According to r²SCAN+rVV10 with HSE06 band edges, Heusler Co$_{2}$MnSn (100) on a brownmillerite Ba$_{2}$In$_{2}$O$_{5}$ (100) substrate (remark: this method failed a lab check: a barrier's change between two metals on one substrate) has a Schottky barrier Φ$_{n}$ of 0.305 eV and a Schottky barrier Φ$_{p}$ of 1.87 eV. At the r2SCAN meta-GGA level, TaPd6Cu2 [P-31m] shows an elastic shear modulus of 54 GPa and a Young's modulus of 147 GPa. According to r2SCAN meta-GGA, Ti$_{3}$Te [Cmcm] has a density of states within about 0.4 eV of the Fermi energy of 0.891 states/eV per atom. At the r2SCAN meta-GGA level, GaRuZr [P$\bar{6}$2m] shows an average interband ε₂ between 800 and 2500 nm of 33.